Calculated properties

With r2SCAN, we obtain for intermetallic Nb$_{3}$In (P4/mmm, No. 123) a number of electrons in occupied 4d states per Nb atom of 4.2, a mean energy of the filled niobium 4d states measured from the Fermi level of -1.96 eV, a number of electrons in occupied 5s states per In atom of 1.0, a mean energy of the filled indium 5s states measured from the Fermi level of -6.41 eV, a number of electrons in occupied 5p states per In atom of 2.3 and a mean energy of the filled indium 5p states measured from the Fermi level of -2.73 eV.